r²SCAN run on MnCu5Zn8 (C2) finished: electronic DOS at the Fermi energy = 0.24 per eV per atom
r²SCAN run on Sc2Hf6Zr (C2/m) finished: electronic DOS at the Fermi energy = 0.82 per eV per atom
r²SCAN run on ScZrGe2 (P2/c) finished: electronic DOS at the Fermi energy = 0.30 per eV per atom
r²SCAN run on La6RuIr (R-3) finished: electronic DOS at the Fermi energy = 0.90 per eV per atom
r²SCAN run on ZrTa3C4 (I4/mmm) finished: electronic DOS at the Fermi energy = 0.29 per eV per atom
r²SCAN run on MgV4Ru5 (P4/mmm) finished: electronic DOS at the Fermi energy = 0.74 per eV per atom
r²SCAN run on Zr3NbN4 (R-3m) finished: electronic DOS at the Fermi energy = 0.35 per eV per atom
r²SCAN run on ScIr4Ge2 (P42/mnm) finished: electronic DOS at the Fermi energy = 0.46 per eV per atom